Computed values

## triclinic C13H16F3NO in P-1, #2
r2SCAN+rVV10 results
N 2p electron count per atom (filled states): 3.8
occupied N 2p band centre relative to the VBM: -5.31 eV
F 2p electron count per atom (filled states): 5.2
occupied F 2p band centre relative to the VBM: -5.70 eV

## tetragonal TbBi2O4I in P4/mmm, #123
r²SCAN results
O 2p electron count per atom (filled states): 5.0
occupied O 2p band centre relative to the VBM: -2.70 eV
I 5p electron count per atom (filled states): 5.5
occupied I 5p band centre relative to the VBM: -1.48 eV

## YHfB4 in P6/mmm
r²SCAN results
Y 4d electron count per atom (filled states): 2.1
occupied Y 4d band center relative to the Fermi level: -2.64 eV
Hf 5d electron count per atom (filled states): 2.9
occupied Hf 5d band center relative to the Fermi level: -3.56 eV
B 2p electron count per atom (filled states): 2.5
occupied B 2p band center relative to the Fermi level: -3.80 eV

## tetragonal SrVH2O in I4/mcm, #140
r²SCAN results
V 3d electron count per atom (filled states): 3.8
occupied V 3d band centre relative to the VBM: -1.52 eV
O 2p electron count per atom (filled states): 5.2
occupied O 2p band centre relative to the VBM: -3.99 eV
H 1s electron count per atom (filled states): 1.4
occupied H 1s band centre relative to the VBM: -5.05 eV

## Sr2Ca2Mn3FeO12 in Pm
r2SCAN+U results
Mn 3d electron count per atom (filled states): 4.8
occupied Mn 3d band center relative to the Fermi level: -4.16 eV
Fe 3d electron count per atom (filled states): 5.6
occupied Fe 3d band center relative to the Fermi level: -5.87 eV
O 2p electron count per atom (filled states): 5.1
occupied O 2p band center relative to the Fermi level: -2.52 eV

## tetragonal Hf4MoIr3 in I4/mmm, #139
r²SCAN results
Hf 5d electron count per atom (filled states): 2.9
occupied Hf 5d band center relative to the Fermi level: -3.28 eV
Mo 4d electron count per atom (filled states): 5.6
occupied Mo 4d band center relative to the Fermi level: -1.90 eV
Ir 5d electron count per atom (filled states): 7.9
occupied Ir 5d band center relative to the Fermi level: -3.70 eV

## hexagonal Ba2Au3Ga6 in P-62m, #189
r²SCAN results
Ba 5p electron count per atom (filled states): 5.9
occupied Ba 5p band center relative to the Fermi level: -13.45 eV
Au 5d electron count per atom (filled states): 9.6
occupied Au 5d band center relative to the Fermi level: -4.98 eV
Ga 4s electron count per atom (filled states): 1.3
occupied Ga 4s band center relative to the Fermi level: -5.90 eV

## monoclinic BaAgBSe3 in C2/m, #12
r2SCAN+rVV10 results
Ag 4d electron count per atom (filled states): 9.8
occupied Ag 4d band centre relative to the VBM: -3.97 eV
Ba 5p electron count per atom (filled states): 6.0
occupied Ba 5p band centre relative to the VBM: -12.87 eV
B 2p electron count per atom (filled states): 2.3
Se 4p electron count per atom (filled states): 4.7